r²SCAN+rVV10 run on NaLiNb2Te4 (Pnnm) finished: net magnetic moment = 0.00 μB per atom
r²SCAN run on rhombohedral Ba3Sr3Au4Al4O10 (R3) finished: net magnetic moment = 0.00 μB per atom
HSE run on tetragonal FePt3 (P4/mmm) finished: net magnetic moment = 0.07 μB per atom [experimental value: FePt3 (disordered fcc, Fm-3m): saturation moment per atom 1 μB (disordered by cold working, low temperature)]
r²SCAN+rVV10 run on tetragonal Ba2Eu2BiAsO (I4mm) finished: net magnetic moment = 2.00 μB per atom
r²SCAN run on tetragonal CrPd4 (I4/m), (001)-oriented surface, 5.8 Å film (remark: not the ground state) finished: net magnetic moment = 0.70 μB per atom
r²SCAN+rVV10 run on RbFePuSe3 (P21/m) finished: net magnetic moment = 0.00 μB per atom
r²SCAN+U run on monoclinic Fr5PuO6 (C2/m) finished: net magnetic moment = 0.08 μB per atom
LAK run on UAl3 (Pm-3m) (remark: in its own antiferromagnetic order) finished: net magnetic moment = 0.00 μB per atom
r²SCAN+U run on monoclinic Ag2NiPdO4 (P2/m) finished: net magnetic moment = 0.00 μB per atom
r²SCAN run on triclinic Na4NpO4(OH)3·2H2O (P-1) finished: net magnetic moment = 0.00 μB per atom
r²SCAN run on delafossite CoPdO2 (R-3m) finished: net magnetic moment = 0.00 μB per atom
r²SCAN run on Sc3PS2 (Immm) finished: net magnetic moment = 0.00 μB per atom